First-principles data

AgCu₂PS₄ (Pmn2₁); AMSET (on r2SCAN's bands); photodiode electron mobility μn: 320.1 cm2/V·s; mobility μp of holes in the photodiode material: 60.4 cm2/V·s
Sr(NO₃)₂ (Pa3̄); AMSET (on r2SCAN's bands); photodiode electron mobility μn: 0.1 cm2/V·s; mobility μp of holes in the photodiode material: 0.2 cm2/V·s